First-principles data

| crystal | space group | case | functional | longest Ni–neighbour distance in the first coordination sphere [Å] | perpendicular strain ε⊥ along the (100) normal [%] |
|---|---|---|---|---|---|
| CoPtNiSi₃ | Pmm2, no. 25 | under biaxial strain of +0.5% in the (100) plane | DFT (r2SCAN) | 2.513 | -0.843 |